Calculated properties

compound	space group	method	result
Al3Ag4	#71	HSE06	cell volume (Z = 2) 232.8 Å³
Ti2VPtN	Cmmm	r²SCAN	cell volume (Z = 2) 130.9 Å³
Al2SrGe2	#164	PW91	volume of the conventional unit cell (Z = 1) 117.5 Å³
In3AlP2Sb2	#8	HSE06	conventional cell volume (16 atoms) 454.3 Å³
FeB2	#59	r²SCAN	volume of the unit cell 45.54 Å³; number of formula units Z 2
InFeO2F2	#109	r²SCAN	volume of the unit cell (Z = 4) 291.4 Å³
ScPO4	#65	PBEsol	cell volume (Z = 2) 114.2 Å³
CoNi6Sb	#187	LDA	unit cell volume (8 atoms) 88.87 Å³
AlTi3	#194	r²SCAN	unit cell volume 132.5 Å³; number of atoms in the cell 8; volume per atom 16.56 Å³
Ag7Cd4CrSi4S16	P1	r2SCANh	unit-cell volume 707.8 Å³; number of atoms in the cell 32
CsCuC2	P42/mmc	MS-B86bl	conventional cell volume (8 atoms) 239.7 Å³
Zn3P2O8	C2/c	PBE	volume of the unit cell (Z = 4) 714.2 Å³; volume per atom 13.73 Å³